Simulation summary

At the CHGNet 0.3.0 (machine-learned potential) level, 4H diamond (carbon) (P63/mmc) shows a unit cell volume (8 atoms) of 45.70 Å³.
At the r²SCAN level, Na4CdAs2 (R-3m) shows a unit cell volume (hexagonal axes, Z = 3) of 593.8 Å³.
At the SOGGA level, L12 TiCo3 (Pm-3m) shows a unit cell volume of 44.20 Å³ and a number of atoms in the cell of 4.
At the r²SCAN+rVV10 level, GdOCl (R-3m) shows a unit cell volume (hexagonal axes) of 357.5 Å³ and a number of atoms in the cell of 18.
At the r²SCAN level, LaEuNi4P4 (P4/mmm) shows a unit cell volume (Z = 1) of 153.2 Å³.
At the r²SCAN level, La6Zn23 (Fm-3m) shows a unit cell volume of 2196 Å³ and a number of atoms in the cell of 116.
At the GFN1-xTB (tight binding) level, Al6P4SbAs (Cm) shows a unit cell volume of 523.4 Å³ and a number of atoms in the cell of 24.
At the r²SCAN level, CsScI4 (Cmmm) shows a unit cell volume of 609.6 Å³ and a number of formula units Z of 2.